Computed values

amorphous B0.8Si0.2O1.6 on SiGe by r²SCAN (remark: a learned potential made the glass; this method failed its lab check) => insulator mass density ρ 1.681 g/cm³, ε$_∞$ of the gate dielectric 1.969
a-Sn$_{0.7}$Hf$_{0.3}$O$_2$/GaN interface by r²SCAN (remark: a learned potential made the glass) => insulator mass density ρ 6.732 g/cm³, ε$_∞$ of the gate dielectric 3.863
a-Ga$_2$Mg$_2$O$_5$/GaN interface by r²SCAN (remark: a learned potential made the glass) => insulator mass density ρ 4.073 g/cm³, ε$_∞$ of the gate dielectric 3.116